[r2SCAN+rVV10] InCrSe3 in P-3m1 (remark: the magnetic order is undecided): magnetic moment per formula unit = 3.0 μB
[DFT-HSE06] Mn2VSi in F-43m (remark: doubtful; another spin order may be lower): magnetic moment per formula unit = 0.99 μB
[DFT-r2SCAN] AgAsF6 (silver hexafluoroarsenate) in R-3m: magnetic moment per formula unit = 0.00 μB
[DFT-PBEsol] LaCrGe3 in P63/mmc (remark: other calculations of this phase find no net moment): magnetic moment per formula unit = 1.31 μB
[r2SCAN+U+rVV10] CaMn3Br8 in R-3m: magnetic moment per formula unit = 0.00 μB
[DFT-r2SCAN] MgCoIn4 in Pmma: magnetic moment per formula unit = 0.00 μB
[r2SCAN+rVV10] C15H15CuNO5 in P21: magnetic moment per formula unit = 1.00 μB
[DFT-r2SCAN] Cu2Ni3O8 in C2/m: magnetic moment per formula unit = 0.00 μB
[r2SCAN+rVV10] Fr2NaAmCl6 in Fm-3m: magnetic moment per formula unit = 6.0 μB
[DFT-PBE] Mg2Ir5BeB2 in P4/mbm: magnetic moment per formula unit = 0.00 μB
[TM] Co2Al3 in I4/mmm (remark: other calculations of this phase find no net moment): magnetic moment per formula unit = 1.09 μB
[DFT-r2SCAN] Gd3Bi2O8 in Cm (remark: the magnetic order is undecided): magnetic moment per formula unit = 0.00 μB
[DFT-r2SCAN] SrMg in Pm-3m: magnetic moment per formula unit = 0.00 μB
[r2SCAN+U] NiCoIr2O6 in R3: magnetic moment per formula unit = 3.0 μB
[DFT-r2SCAN] CaMn2GeN4 in P21/c: magnetic moment per formula unit = 0.00 μB
[DFT-r2SCAN] Zr6BeB11 in P-62m: magnetic moment per formula unit = 0.00 μB
[DFT-r2SCAN] SrNiSn3 in I4mm: magnetic moment per formula unit = 0.00 μB
[r2SCAN+rVV10] K3AgCl2 in P-3m1: magnetic moment per formula unit = 0.00 μB
[DFT-r2SCAN] PaCF in R-3m: magnetic moment per formula unit = 0.00 μB
[r2SCAN+rVV10] MoS4 (molybdenum tetrasulfide) in Pm: magnetic moment per formula unit = 0.00 μB
[DFT-r2SCAN] TiCuSiTe in P4/nmm: magnetic moment per formula unit = 0.00 μB
[HSEsol] SrLa2Se4 in P2/m: magnetic moment per formula unit = 0.00 μB
[r2SCAN+U] Mg30MnCrO32 in P4/mmm: magnetic moment per formula unit = 9.00 μB
[DFT-r2SCAN] RbAuS3 in C2/c: magnetic moment per formula unit = 0.00 μB
[rev-vdW-DF2] GaS (gallium(II) sulfide) in C2/m: magnetic moment per formula unit = 0.00 μB
[WC] Fe3Pd in R-3m: magnetic moment per formula unit = 8.34 μB
[DFT-PBE] Na2CoFeF6 in C2/m (remark: another spin order may be lower): magnetic moment per formula unit = 7.0 μB
[DFT-r2SCAN] Rb4ZrTe3Se in Pnma: magnetic moment per formula unit = 0.00 μB
[DFT-r2SCAN] ZnIn2PbP4 in I-42m: magnetic moment per formula unit = 0.00 μB
[DFT-PBEsol] LiLaSn in Pnma: magnetic moment per formula unit = 0.00 μB
[DFT-r2SCAN] B1 lanthanum phosphide: magnetic moment per formula unit = 0.00 μB
[DFT-r2SCAN] K2MnIrO6 in R3: magnetic moment per formula unit = 0.00 μB